Within DFT (r2SCAN), monoclinic C2Ge10SiSn3 [#8] (+3.6% strain applied along the [010] axis) is found to have a longest distance from Si to its first shell of neighbours of 2.018 Å and a mean transverse strain of -0.826 %.

trigonal Ge5S5SnTe [#156] ((0001)-plane biaxial strain: -3.6%) was studied in rVV10, where its lowest optical phonon at the zone centre (negative if imaginary) equals 18.10 cm⁻¹.

I-42d AgGaTe2(110) on I-42d AgAlTe2(110) was studied in r2SCAN+rVV10, where its work of separation equals 0.84 J/m², its shortest distance across equals 2.62 Å and its interface dipole equals -0.03 eV.

tetragonal Au4Ca3Sc [#123] was studied in TM, where its density of states within about 0.4 eV of the Fermi level equals 0.643 states/eV per atom.

An O monovacancy paired with an O monovacancy (V_O–V_O) in alpha-quartz O2Si [#154] was studied in hybrid DFT (HSE06), where its binding energy (positive if they attract) (v_O(0) + v_O(0) → v_O–v_O(0)) equals 0.18 eV and its binding energy (positive if they attract) (v_O(-1) + v_O(0) → v_O–v_O(-1)) equals 0.60 eV.

Within r2SCAN+U, tetragonal Br5Cs2IU [#107] is found to have an energy above hull of 4 meV/atom and a density of 4.61 g/cm³.

Within r2SCAN+rVV10, ZnGaSnSb3 [Imm2] is found to have a bulk over shear modulus of 1.82, a longitudinal sound speed of 3.97 km/s, a transverse sound speed of 2.24 km/s, a mean sound speed of 2.49 km/s, a Debye temperature of 237 K and a minimum lattice thermal conductivity of 0.48 W/(m K).

Within DFT (r2SCAN), monoclinic Ag3AuSc [#8] is found to have an elastic constant (C11) of 174 GPa, an elastic constant (C12) of 102 GPa, an elastic constant (C13) of 69.7 GPa, an elastic constant (C22) of 145 GPa, an elastic constant (C23) of 94.6 GPa and an elastic constant (C33) of 159 GPa.

monoclinic InNbO12P2S [#9] was studied in DFT (r2SCAN), where its mean electron effective mass equals 4.80 m_e.

hexagonal BaSn2 [#194] was studied in DFT (r2SCAN), where its interband ε2 (3 eV) equals 18 and its interband ε2 (5 eV) equals 6.4.

A N dopant on an O site (N_O) in alpha-OSn [#129] was studied in hybrid DFT (HSE06), where its transition level above valence band (0/-1) equals 0.11 eV.

monoclinic Te8Zr5 [#12] was studied in r2SCAN+rVV10, where its resistivity times mean free path along worst axis equals 107 ×10⁻¹⁶ Ω m².